First-principles data

Compound & Symmetry & System & Theory & Remark & Highest optical phonon frequency at Γ [cm^-1] \\
\hline
WSn3S6Te2 & P3m1 & - & rVV10 & without LO-TO splitting & 334 \\
Sn6SSe4Te & P3m1 & - & DFT-r2SCAN & without LO-TO splitting & 207 \\
HfTaNbC2 & Imm2 & biaxially strained by -1% in the (001) plane & DFT-PBEsol & without LO-TO splitting & 671 \\
Rb2AgAsS4 & P-1 & - & r2SCAN+rVV10 & without LO-TO splitting & 427 \\